Task: estimate the DFT-r2SCAN result for Fe6Ge2C in P4/mmm, no. 123.
Answer: ε′(633 nm) -0.04 and imaginary part of the dielectric function at 633 nm 22

Q: What does DFT-r2SCAN give for the (214) surface of Mo3Cr in P4/nmm?
A: The E_surf is 2.98 J m⁻².

Task: estimate the MACE-MPA-0 (machine-learned potential) result for Cd4Zn3S6Se in R3m (at 2 GPa).
Answer: V/N 23.3 Å³/atom

Task: estimate the DFT-r2SCAN result for LaSiP3 in P21/c, no. 14 (at 300 K).
Answer: κ_lat (a axis) 4.8 W/m-K, lattice thermal conductivity κ_l in the b direction 3.5 W/m-K and κ_lat (c axis) 4.2 W/m-K

Task: estimate the DFT-r2SCAN result for BaPtSi in P213, no. 198.
Answer: EFG tensor eigenvalue V_zz for Ba -6.11 ×10²¹ V/m², asymmetry parameter η of the Ba EFG tensor 0.00, magnitude of the Ba quadrupole coupling constant 34.9 MHz, position of the highest-frequency peak in the barium NQR spectrum 17.4 MHz, EFG tensor eigenvalue V_zz for Si 4.17 ×10²¹ V/m² and asymmetry parameter η of the Si EFG tensor 0.00

Task: estimate the TASK result for CaTlInPbI6 in R3, no. 146.
Answer: electron band mass 0.97 m0

Task: estimate the r2SCAN+rVV10 result for V3AlBi in R3m, no. 160.
Answer: heat of formation -0.16 eV atom⁻¹

Task: estimate the r2SCAN+rVV10 result for RbAg2PSe4 in I222, no. 23.
Answer: E above hull 13 meV/atom, atomization energy per atom 3.15 eV atom⁻¹ and mass density 5.11 g cm⁻³

Task: estimate the r2SCAN+rVV10 result for 2H-CrSe2.
Answer: rms vibrational amplitude of chromium along a single axis at T = 0 K 0.041 Å and rms vibrational amplitude of selenium along a single axis at T = 0 K 0.041 Å

Task: estimate the r2SCAN+U result for Li3MnO4 in Pmn21, no. 31.
Answer: Curie–Weiss temperature 5.5 K

Task: estimate the PET-OMat-S (machine-learned potential) result for CaPd2Zn2 in I4/mmm.
Answer: minimum optical phonon frequency ω_min at the Γ point (imaginary modes negative) 78.24 cm^-1

Task: estimate the DFT-r2SCAN result for Y6ZnS4 in Cmcm, no. 63.
Answer: CIE 1976 lightness 76, color coordinate a* 3, CIELAB yellow-blue coordinate b* 19 and C*_ab 19

Task: estimate the LAK result for W2Nb2S4Te3Se in Pm, no. 6 (remark: doubtful: it includes the strain energy of another functional's geometry).
Answer: heat of formation -0.62 eV atom⁻¹

Q: What does r2SCAN+rVV10 give for RbSrPS4 in P21/m?
A: The E above hull is 0.0 meV/atom, the atomization energy per atom is 4.05 eV atom⁻¹ and the mass density is 2.97 g cm⁻³.

Q: What does DFT-HSE06 give for YSc3O8 in Cm (-0.8% biaxial strain in the (010) plane)?
A: The calculated energy band gap is 5.39 eV.

Task: estimate the MACE-MPA-0 (machine-learned potential) result for Pb2Al2O5 in Immm, no. 71.
Answer: minimum optical phonon frequency ω_min at the Γ point (imaginary modes negative) 28.42 cm^-1

Q: What does DFT-r2SCAN give for Hf4C2BiSe in P-6m2, no. 187?
A: The ε′(633 nm) is -0.53 and the imaginary part of the dielectric function at 633 nm is 16.

Q: What does r2SCAN+rVV10 give for SbSe2 in C2/m?
A: The m_n* at 6° to the bc-plane normal is 0.17 m0, the electron effective mass along [010] is 0.37 m0 and the electron m* at 6° relative to the c axis is 0.75 m0.

Q: What does DFT-r2SCAN give for YSiF7 in P21, no. 4 (at 600 K)?
A: The 100 × F_cubic/F_harmonic at classical thermal displacements is 20, the four-phonon scattering as a percentage of all scattering of heat-carrying phonons is 34 and the percentage of lattice thermal conductivity from wave-like tunnelling is 39.

Task: estimate the r2SCAN+rVV10 with HSE06 band edges result for the point defect O_{P} in CdSnSbP in Cc, no. 9 (remark: further charges may be stable).
Answer: E_ZPL (electron capture, initial charge 0) 0.30 eV, structural relaxation energy after a defect of charge 0 captures an electron 0.42 eV, avg. phonon energy (e⁻ capture at q = 0) 14 meV, lower bound to the Huang-Rhys S factor for electron capture at a centre in charge state 0 30.4 and classical energy barrier to non-radiative electron capture by the defect in charge state 0 0.01 eV

Q: What does r2SCAN+rVV10 with HSE06 band edges give for the point defect v_{Au} in AgAuCl4 in C2/c, no. 15 (remark: further charges may be stable)?
A: The N_unpaired (q = +1) is 0.00, the N_unpaired (q = 0) is 1 and the N_unpaired (q = -1) is 2.

Q: What does DFT-r2SCAN give for ScZrFeCo in P4mm?
A: The DOS(E_F) is 0.41 per eV per atom.

Task: estimate the DFT-r2SCAN result for GdYO2Se in P3m1, no. 156.
Answer: net magnetization 0.00 Bohr magnetons per atom

Task: estimate the revPBE+D3 result for minium (Pb3O4).
Answer: cell length a 8.877 Å and unit cell dimension c 6.717 Å
In the lab, it shows a = 8.8, c = 6.56 Å (minium).

Q: What does DFT-HSE06 give for the point defect Lu_{Zr} in HfZrTi2Si8 in Pmm2, no. 25 (1 in 4)?
A: The N(E) within ~0.4 eV of E_F is 0.192 states/eV per atom.

Task: estimate the DFT-r2SCAN result for Sr2YbRuO6 in P21/c, no. 14.
Answer: mass density 6.76 g cm⁻³

Task: estimate the r2SCAN + SOC result for Ge2Se3S in Cm.
Answer: ratio of electrical conductivity to relaxation time at 900 K without doping 0.0016 ×10¹⁸ per Ω m s

Q: What does DFT-r2SCAN give for Ti5Mo3 in Pmm2, no. 25?
A: The Ti 3d partial density of states at the Fermi level per eV per Ti atom is 1.44 and the Mo 4d partial density of states at the Fermi level per eV per Mo atom is 0.80.

Q: What does DFT-PBEsol give for CoNiCu in I4mm?
A: The minimum optical phonon frequency ω_min at the Γ point (imaginary modes negative) is 168.5 cm^-1.

Task: estimate the DFT-r2SCAN result for interstitial N diffusion in GaSb (neutral charge state, unpaired electrons: 1) (remark: The search reached its limit of time before it had tried every likely hop, so a lower path is likelier than usual; The final single points moved r2SCAN's barrier by +0.23 eV, so it depends on the k-points, or on which electronic state a run finds).
Answer: 3D migration energy barrier E_m 0.68 eV

Task: estimate the DFT (LDA) result for MgSc2Zr in P4mm, no. 99.
Answer: heat of formation 0.01 eV atom⁻¹

Task: estimate the DFT-r2SCAN result for MgZnGeO4 in P4122 (at 600 K).
Answer: κ_L along a in a single 100 nm grain 5.0 W/m-K, intragranular κ_lat along the b axis (grain size 100 nm) 5.0 W/m-K and lattice thermal conductivity along the c axis within a single 100 nm grain 5.6 W/m-K